MACE-MPA-0 (machine-learned potential) run on Ta₂HfGe₂ (P4/mbm) finished: volume of the conventional unit cell (10 atoms) = 172.3 Å³
DFT-PBEsol run on PbZnY (Imma) finished: volume of the conventional unit cell (12 atoms) = 277.1 Å³
PET-OMAD-S (machine-learned potential) run on CdZn₃Se₄ (P4̄3m) finished: volume of the conventional unit cell = 189.9 Å³, number of formula units Z = 1
LAK run on BaKGeO₃F (P6̄m2) finished: volume of the conventional unit cell (7 atoms) = 150.7 Å³
SOGGA11 run on InCu₂Li₆ (Immm) finished: volume of the conventional unit cell = 262.4 Å³, number of atoms in the cell = 18
rev-vdW-DF2 run on GeC (P6₃/mmc) finished: volume of the conventional unit cell = 42.92 Å³, number of atoms in the cell = 4, volume per atom = 10.73 Å³
PET-OMat-S (machine-learned potential) run on Zn₃PtPd₃Mn (Pmmm) finished: volume of the conventional unit cell (8 atoms) = 117.1 Å³, volume per atom = 14.64 Å³
DFT-r2SCAN run on Ca3GeS4 (Pmm2) finished: volume of the conventional unit cell (Z = 1) = 181.3 Å³
DFT-r2SCAN run on ZnTe (P6422) finished: volume of the conventional unit cell = 154.0 Å³, number of atoms in the cell = 6
DFT-r2SCAN run on Hf3Zr (Cmmm) finished: volume of the conventional unit cell = 181.3 Å³, number of atoms in the cell = 8, volume per atom = 22.66 Å³
rVV10 run on Ga₆In₂Se₇S (P3m1) finished: volume of the conventional unit cell = 424.1 Å³, number of formula units Z = 1
PBE+D3 run on β-InSe finished: volume of the conventional unit cell = 242.6 Å³, number of atoms in the cell = 8